First-principles data

With r2SCAN+rVV10, we obtain for C18H28F6O6Zn (P-1) an EFG tensor eigenvalue V_zz for Zn of -4.29 ×10²¹ V/m², a (V_xx − V_yy)/V_zz at the Zn site of 0.78, a magnitude of e²qQ/h at the Zn site of 12.6 MHz and a frequency of the uppermost Zn NQR line of 3.47 MHz.
With DFT (r2SCAN), we obtain for Ca2ZnSn3 (P63/mmc) an EFG tensor eigenvalue V_zz for Ca of 0.73 ×10²¹ V/m², a (V_xx − V_yy)/V_zz at the Ca site of 0.00, a magnitude of e²qQ/h at the Ca site of 0.719 MHz, a frequency of the uppermost Ca NQR line of 0.154 MHz, an EFG tensor eigenvalue V_zz for Zn of 8.91 ×10²¹ V/m² and a (V_xx − V_yy)/V_zz at the Zn site of 0.00.
Calculations on LiCdZn2F8 (C2/m) with DFT (r2SCAN) yield an EFG tensor eigenvalue V_zz for Zn of -1.95 ×10²¹ V/m², a (V_xx − V_yy)/V_zz at the Zn site of 0.17, a magnitude of e²qQ/h at the Zn site of 5.76 MHz and a frequency of the uppermost Zn NQR line of 1.72 MHz.
Calculations on Y2MnNiAl4 (Amm2) with DFT (r2SCAN) yield an EFG tensor eigenvalue V_zz for Mn of -1.19 ×10²¹ V/m², a (V_xx − V_yy)/V_zz at the Mn site of 0.14, a magnitude of e²qQ/h at the Mn site of 9.47 MHz, a frequency of the uppermost Mn NQR line of 2.83 MHz, an EFG tensor eigenvalue V_zz for Ni of 3.79 ×10²¹ V/m² and a (V_xx − V_yy)/V_zz at the Ni site of 0.16.
Calculations on C12H9FN2O (Cc) with r2SCAN+rVV10 yield an EFG tensor eigenvalue V_zz for O of -15.2 ×10²¹ V/m², a (V_xx − V_yy)/V_zz at the O site of 0.16, a magnitude of e²qQ/h at the O site of 9.42 MHz, a frequency of the uppermost O NQR line of 2.81 MHz, an EFG tensor eigenvalue V_zz for F of 27.3 ×10²¹ V/m² and a (V_xx − V_yy)/V_zz at the F site of 0.16.
With r2SCAN+U, we obtain for CuMg30TiO32 (P4/mmm) an EFG tensor eigenvalue V_zz for Cu of 4.29 ×10²¹ V/m², a (V_xx − V_yy)/V_zz at the Cu site of 0.00, a magnitude of e²qQ/h at the Cu site of 22.8 MHz, a frequency of the uppermost Cu NQR line of 11.4 MHz, an EFG tensor eigenvalue V_zz for Ti of 1.35 ×10²¹ V/m² and a (V_xx − V_yy)/V_zz at the Ti site of 0.00.
With r2SCAN+rVV10, we obtain for RbNaIrCl6 (P312) an EFG tensor eigenvalue V_zz for Rb of -2.85 ×10²¹ V/m², a (V_xx − V_yy)/V_zz at the Rb site of 0.00, a magnitude of e²qQ/h at the Rb site of 9.21 MHz, a frequency of the uppermost Rb NQR line of 4.61 MHz, an EFG tensor eigenvalue V_zz for Na of 0.49 ×10²¹ V/m² and a (V_xx − V_yy)/V_zz at the Na site of 0.01.
Calculations on Fr3(B12H12)Cl (R-3m) with DFT (r2SCAN) yield an EFG tensor eigenvalue V_zz for Fr of -11.2 ×10²¹ V/m², a (V_xx − V_yy)/V_zz at the Fr site of 0.02, an EFG tensor eigenvalue V_zz for Cl of -0.30 ×10²¹ V/m², a (V_xx − V_yy)/V_zz at the Cl site of 0.00, a magnitude of e²qQ/h at the Cl site of 0.584 MHz and a frequency of the uppermost Cl NQR line of 0.292 MHz.
Calculations on ordered Cs0.5K0.5FeS2 (C2) with r2SCAN+rVV10 yield an EFG tensor eigenvalue V_zz for Cs of 4.48 ×10²¹ V/m², a (V_xx − V_yy)/V_zz at the Cs site of 0.42, a magnitude of e²qQ/h at the Cs site of 0.371 MHz, a frequency of the uppermost Cs NQR line of 0.078 MHz, an EFG tensor eigenvalue V_zz for K of -0.70 ×10²¹ V/m² and a (V_xx − V_yy)/V_zz at the K site of 0.89.
With DFT (r2SCAN), we obtain for CsSiH5 (Imma) an EFG tensor eigenvalue V_zz for Cs of 8.62 ×10²¹ V/m², a (V_xx − V_yy)/V_zz at the Cs site of 0.37, a magnitude of e²qQ/h at the Cs site of 0.715 MHz, a frequency of the uppermost Cs NQR line of 0.151 MHz, an EFG tensor eigenvalue V_zz for Si of -2.30 ×10²¹ V/m² and a (V_xx − V_yy)/V_zz at the Si site of 0.74.
Calculations on SrYMg2Au4 (R-3m) with DFT (r2SCAN) yield an EFG tensor eigenvalue V_zz for Mg of 2.24 ×10²¹ V/m², a (V_xx − V_yy)/V_zz at the Mg site of 0.00, a magnitude of e²qQ/h at the Mg site of 10.8 MHz and a frequency of the uppermost Mg NQR line of 3.23 MHz.
Calculations on ScNbFe4 (F-43m) with DFT (r2SCAN) yield an EFG tensor eigenvalue V_zz for Sc of 0.00 ×10²¹ V/m², an EFG tensor eigenvalue V_zz for Nb of 0.00 ×10²¹ V/m², an EFG tensor eigenvalue V_zz for Fe of -6.09 ×10²¹ V/m² and a (V_xx − V_yy)/V_zz at the Fe site of 0.00.
With DFT (r2SCAN), we obtain for Pd6ZnAs2 (C2/m) an EFG tensor eigenvalue V_zz for Zn of 1.67 ×10²¹ V/m², a (V_xx − V_yy)/V_zz at the Zn site of 0.62, a magnitude of e²qQ/h at the Zn site of 4.92 MHz, a frequency of the uppermost Zn NQR line of 1.39 MHz, an EFG tensor eigenvalue V_zz for As of 2.50 ×10²¹ V/m² and a (V_xx − V_yy)/V_zz at the As site of 0.36.
Calculations on SrCaGa2 (Cmcm) with DFT (r2SCAN) yield an EFG tensor eigenvalue V_zz for Sr of -3.55 ×10²¹ V/m², a (V_xx − V_yy)/V_zz at the Sr site of 0.47, a magnitude of e²qQ/h at the Sr site of 26.2 MHz, a frequency of the uppermost Sr NQR line of 4.28 MHz, an EFG tensor eigenvalue V_zz for Ca of 2.00 ×10²¹ V/m² and a (V_xx − V_yy)/V_zz at the Ca site of 0.01.
Calculations on Y2RuPdC (P4/mmm) with DFT (r2SCAN) yield an EFG tensor eigenvalue V_zz for Y of -15.1 ×10²¹ V/m², a (V_xx − V_yy)/V_zz at the Y site of 0.52, an EFG tensor eigenvalue V_zz for Ru of -30.1 ×10²¹ V/m², a (V_xx − V_yy)/V_zz at the Ru site of 0.00, a magnitude of e²qQ/h at the Ru site of 334 MHz and a frequency of the uppermost Ru NQR line of 100 MHz.
Calculations on Sr2Au6Si (Fm-3m) with DFT (r2SCAN) yield an EFG tensor eigenvalue V_zz for Sr of 0.00 ×10²¹ V/m² and an EFG tensor eigenvalue V_zz for Si of 0.00 ×10²¹ V/m².
With DFT (r2SCAN), we obtain for Ca4RhAu (P4/mmm) an EFG tensor eigenvalue V_zz for Ca of -0.64 ×10²¹ V/m², a (V_xx − V_yy)/V_zz at the Ca site of 0.94, a magnitude of e²qQ/h at the Ca site of 0.631 MHz, a frequency of the uppermost Ca NQR line of 0.122 MHz, an EFG tensor eigenvalue V_zz for Rh of -0.61 ×10²¹ V/m² and a (V_xx − V_yy)/V_zz at the Rh site of 0.00.
Calculations on TaSbO4 (Pc) with DFT (r2SCAN) yield an EFG tensor eigenvalue V_zz for Ta of -17.0 ×10²¹ V/m², a (V_xx − V_yy)/V_zz at the Ta site of 0.37, a magnitude of e²qQ/h at the Ta site of 1303 MHz, a frequency of the uppermost Ta NQR line of 275 MHz, an EFG tensor eigenvalue V_zz for Sb of -26.2 ×10²¹ V/m² and a (V_xx − V_yy)/V_zz at the Sb site of 0.13.
Calculations on Y2CuAg3 (P4mm) with DFT (r2SCAN) yield an EFG tensor eigenvalue V_zz for Cu of -0.94 ×10²¹ V/m², a (V_xx − V_yy)/V_zz at the Cu site of 0.00, a magnitude of e²qQ/h at the Cu site of 4.98 MHz and a frequency of the uppermost Cu NQR line of 2.49 MHz.
Calculations on CaPt2Si4 (Pnma) with DFT (r2SCAN) yield an EFG tensor eigenvalue V_zz for Ca of 1.22 ×10²¹ V/m², a (V_xx − V_yy)/V_zz at the Ca site of 0.10, a magnitude of e²qQ/h at the Ca site of 1.20 MHz and a frequency of the uppermost Ca NQR line of 0.257 MHz.
Calculations on Zr2CrSi2 (C2/m) with DFT (r2SCAN) yield an EFG tensor eigenvalue V_zz for Cr of 1.09 ×10²¹ V/m², a (V_xx − V_yy)/V_zz at the Cr site of 0.86, a magnitude of e²qQ/h at the Cr site of 3.96 MHz and a frequency of the uppermost Cr NQR line of 2.21 MHz.
With DFT (r2SCAN), we obtain for Cm(HF)(BF4)2F (P21/m) an EFG tensor eigenvalue V_zz for H of 3.12 ×10²¹ V/m², a (V_xx − V_yy)/V_zz at the H site of 0.03, a magnitude of e²qQ/h at the H site of 0.216 MHz and a frequency of the uppermost H NQR line of 0.163 MHz.
With DFT (r2SCAN), we obtain for TbAgPb (P63mc) an EFG tensor eigenvalue V_zz for Ag of 1.03 ×10²¹ V/m², a (V_xx − V_yy)/V_zz at the Ag site of 0.00, an EFG tensor eigenvalue V_zz for Pb of 12.6 ×10²¹ V/m² and a (V_xx − V_yy)/V_zz at the Pb site of 0.00.
With r2SCAN+rVV10, we obtain for AuInS2 (P21) an EFG tensor eigenvalue V_zz for In of 8.38 ×10²¹ V/m², a (V_xx − V_yy)/V_zz at the In site of 0.50, a magnitude of e²qQ/h at the In site of 156 MHz and a frequency of the uppermost In NQR line of 25.5 MHz.
Calculations on GaTa4Se8 (F-43m) with DFT (r2SCAN) yield an EFG tensor eigenvalue V_zz for Ga of 0.00 ×10²¹ V/m², an EFG tensor eigenvalue V_zz for Ta of 3.06 ×10²¹ V/m², a (V_xx − V_yy)/V_zz at the Ta site of 0.00, a magnitude of e²qQ/h at the Ta site of 234 MHz and a frequency of the uppermost Ta NQR line of 50.2 MHz.
Calculations on UMo2O8 (Pban) with r2SCAN+U yield an EFG tensor eigenvalue V_zz for Mo of 17.8 ×10²¹ V/m², a (V_xx − V_yy)/V_zz at the Mo site of 0.17, a magnitude of e²qQ/h at the Mo site of 9.44 MHz and a frequency of the uppermost Mo NQR line of 2.82 MHz.
With DFT (r2SCAN), we obtain for HfFeCo (Imma) an EFG tensor eigenvalue V_zz for Hf of 4.06 ×10²¹ V/m², a (V_xx − V_yy)/V_zz at the Hf site of 0.31, a magnitude of e²qQ/h at the Hf site of 331 MHz, a frequency of the uppermost Hf NQR line of 70.2 MHz, an EFG tensor eigenvalue V_zz for Fe of -3.53 ×10²¹ V/m² and a (V_xx − V_yy)/V_zz at the Fe site of 0.08.
With r2SCAN+rVV10, we obtain for K3TiCl7 (Cm) an EFG tensor eigenvalue V_zz for Ti of 2.18 ×10²¹ V/m², a (V_xx − V_yy)/V_zz at the Ti site of 0.01, a magnitude of e²qQ/h at the Ti site of 13.0 MHz and a frequency of the uppermost Ti NQR line of 2.80 MHz.
With r2SCAN+U+rVV10, we obtain for CsBaFe2Br8 (P1) an EFG tensor eigenvalue V_zz for Cs of -1.43 ×10²¹ V/m², a (V_xx − V_yy)/V_zz at the Cs site of 0.78, a magnitude of e²qQ/h at the Cs site of 0.118 MHz, a frequency of the uppermost Cs NQR line of 0.024 MHz, an EFG tensor eigenvalue V_zz for Ba of 4.89 ×10²¹ V/m² and a (V_xx − V_yy)/V_zz at the Ba site of 0.62.
Calculations on YSc2Rh (Pnma) with DFT (r2SCAN) yield an EFG tensor eigenvalue V_zz for Y of -4.82 ×10²¹ V/m², a (V_xx − V_yy)/V_zz at the Y site of 0.89, an EFG tensor eigenvalue V_zz for Sc of 2.30 ×10²¹ V/m², a (V_xx − V_yy)/V_zz at the Sc site of 0.72, a magnitude of e²qQ/h at the Sc site of 12.2 MHz and a frequency of the uppermost Sc NQR line of 2.48 MHz.
With r2SCAN+rVV10, we obtain for In2ThBr6 (C2/c) an EFG tensor eigenvalue V_zz for In of -3.00 ×10²¹ V/m², a (V_xx − V_yy)/V_zz at the In site of 0.41, a magnitude of e²qQ/h at the In site of 56.1 MHz, a frequency of the uppermost In NQR line of 9.21 MHz, an EFG tensor eigenvalue V_zz for Th of -19.3 ×10²¹ V/m² and a (V_xx − V_yy)/V_zz at the Th site of 0.79.
Calculations on PbCe2Si2S8 (Cc) with DFT (r2SCAN) yield an EFG tensor eigenvalue V_zz for Pb of 19.4 ×10²¹ V/m² and a (V_xx − V_yy)/V_zz at the Pb site of 0.54.